Q: What does DFT (r2SCAN) give for Cu26Sb (Fm-3m, No. 225)?
A: The unit cell volume is 1283 Å³, the number of atoms in the cell is 108 and the volume per atom is 11.88 Å³.